Computed values

r2SCAN run on Y2Mo4O15 (#14) finished: highest vibration at Γ, without the longitudinal shift = 985 cm⁻¹, strongest Raman line between 700 and 1400 cm⁻¹ = 971 cm⁻¹, scattering efficiency of the strongest Raman line between 700 and 1400 cm⁻¹ = 309.3 10⁻⁹ per cm and steradian, share of the strongest Raman line between 700 and 1400 cm⁻¹ in the spectrum's area = 27 %, scattering efficiency of all the Raman lines between 700 and 1400 cm⁻¹, longitudinal ones aside = 582.0 10⁻⁹ per cm and steradian